First-principles data

According to DFT (PBEsol), 1.52 µm of (GeSi)(Si), doped to 2e15 cm⁻³ has a formation energy with respect to the binary compounds of 7.9 meV/atom.
At the DFT (PBEsol) level, 10 µm of 3C-AlN, doped to 1e16 cm⁻³ shows a formation energy with respect to the binary compounds of 22.7 meV/atom.